compound & space group & functional & result \\
\hline
Sc$_4$GeC$_2$As & P$\bar{6}$m2 & DFT-r2SCAN & formation energy relative to the convex hull 85 meV per atom; cohesive energy per atom 5.63 eV/atom; N(E$_F$) 0.19 per eV per atom; band-structure Sommerfeld coefficient γ$_{band}$ 3.52 mJ/(mol K²); mass per unit volume 4.42 g/cm³ \\
strontium manganese phosphide SrMn$_4$P$_2$ & Cmmm & DFT-r2SCAN & formation energy relative to the convex hull 95 meV per atom; cohesive energy per atom 3.69 eV/atom; N(E$_F$) 0.38 per eV per atom; band-structure Sommerfeld coefficient γ$_{band}$ 6.37 mJ/(mol K²); mass per unit volume 5.07 g/cm³ \\
intermetallic CaZrBi & P4/nmm & r²SCAN+rVV10 & formation energy relative to the convex hull 10 meV per atom; cohesive energy per atom 4.31 eV/atom; N(E$_F$) 0.27 per eV per atom; band-structure Sommerfeld coefficient γ$_{band}$ 1.92 mJ/(mol K²); mass per unit volume 6.84 g/cm³; formation energy per atom including spin-orbit coupling -0.704 eV/atom \\
cerium holmium yttrium nitride Ce$_2$HoYN$_4$ & P2/m & DFT-r2SCAN & formation energy relative to the convex hull 19 meV per atom; N(E$_F$) 0.50 per eV per atom; band-structure Sommerfeld coefficient γ$_{band}$ 9.52 mJ/(mol K²); mass per unit volume 7.95 g/cm³; total magnetic moment without the Ho 4f contribution 0.00 μB per formula unit \\
intermetallic Ti$_5$Mn$_4$ & P$\bar{3}$m1 & DFT-r2SCAN & formation energy relative to the convex hull 10 meV per atom; cohesive energy per atom 4.14 eV/atom; N(E$_F$) 0.83 per eV per atom; band-structure Sommerfeld coefficient γ$_{band}$ 17.55 mJ/(mol K²); mass per unit volume 5.73 g/cm³ \\
intermetallic CaHfBi$_2$ & R3m & r²SCAN+rVV10 & formation energy relative to the convex hull 55 meV per atom; cohesive energy per atom 4.08 eV/atom; N(E$_F$) 0.25 per eV per atom; band-structure Sommerfeld coefficient γ$_{band}$ 2.32 mJ/(mol K²); mass per unit volume 8.87 g/cm³; formation energy per atom including spin-orbit coupling -0.569 eV/atom \\
intermetallic Li$_3$Ga$_2$ & R$\bar{3}$m & DFT-r2SCAN & formation energy relative to the convex hull 0.0 meV per atom; cohesive energy per atom 2.44 eV/atom; N(E$_F$) 0.18 per eV per atom; band-structure Sommerfeld coefficient γ$_{band}$ 2.10 mJ/(mol K²); mass per unit volume 3.58 g/cm³ \\
BaCuIn4 & Pmma & DFT-r2SCAN & formation energy relative to the convex hull 111 meV per atom; cohesive energy per atom 2.90 eV/atom; N(E$_F$) 0.33 per eV per atom; band-structure Sommerfeld coefficient γ$_{band}$ 4.62 mJ/(mol K²); mass per unit volume 6.86 g/cm³ \\
Ti$_3$P$_2$S$_8$ & P$\bar{3}$m1 & r²SCAN+rVV10 & formation energy relative to the convex hull 128 meV per atom; cohesive energy per atom 4.56 eV/atom; N(E$_F$) 0.30 per eV per atom; band-structure Sommerfeld coefficient γ$_{band}$ 9.2 mJ/(mol K²); mass per unit volume 2.61 g/cm³ \\
cerium rhodium phosphide Ce$_2$Rh$_6$P & Fm$\bar{3}$m & DFT-r2SCAN & formation energy relative to the convex hull 0.0 meV per atom; cohesive energy per atom 5.78 eV/atom; N(E$_F$) 0.66 per eV per atom; band-structure Sommerfeld coefficient γ$_{band}$ 13.86 mJ/(mol K²); mass per unit volume 10.38 g/cm³ \\
intermetallic V$_5$MoAl$_2$ & P$\bar{4}$m2 & DFT-r2SCAN & formation energy relative to the convex hull 75 meV per atom; cohesive energy per atom 4.72 eV/atom; N(E$_F$) 0.90 per eV per atom; band-structure Sommerfeld coefficient γ$_{band}$ 16.96 mJ/(mol K²); mass per unit volume 6.02 g/cm³ \\
yttrium titanium platinum silicide Y$_2$TiPt$_3$Si$_4$ & P$\bar{4}$m2 & DFT-r2SCAN & formation energy relative to the convex hull 29 meV per atom; cohesive energy per atom 5.97 eV/atom; N(E$_F$) 0.32 per eV per atom; band-structure Sommerfeld coefficient γ$_{band}$ 7.4 mJ/(mol K²); mass per unit volume 8.79 g/cm³; formation energy per atom including spin-orbit coupling -1.101 eV/atom \\